Q: What does r2SCAN give for ZnV2Si3 [C2]?
A: The unit cell volume is 155.6 Å³ and the number of formula units Z is 2.

Q: What does r2SCAN+rVV10 give for AlAg5S4 [P2_1]?
A: The cell volume V is 403.6 Å³ and the number of atoms in the cell is 20.

Task: estimate the PBEsol result for MoTi5Sb2 [Pmmm].
Answer: volume of the unit cell 268.8 Å³ and number of atoms in the cell 16

Q: What does SevenNet-l3i5 (machine-learned potential) give for L12 Pt3V?
A: The unit-cell volume is 60.50 Å³ and the number of formula units Z is 1.

Q: What does r2SCAN+rVV10 give for Cs3O4 [Fdd2]?
A: The unit cell volume is 1318 Å³, the number of formula units Z is 8 and the volume per atom is 23.53 Å³.

Q: What does r2SCAN+rVV10 give for Cs2RbInCl6 [Pmmn]?
A: The unit cell volume is 690.4 Å³ and the number of formula units Z is 2.

Q: What does PBEsol give for ScTl3C3 [P63/mmc]?
A: The cell volume V is 233.0 Å³ and the number of atoms in the cell is 14.

Q: What does PBEsol give for Sn8AuPd [C222]?
A: The volume of the unit cell (Z = 2) is 481.1 Å³ and the volume per atom is 24.06 Å³.